Simulation summary

1. ZrNiAuAl (P-3m1): HSE unit-cell volume 131.4 Å³, number of formula units Z 2, volume per atom 16.43 Å³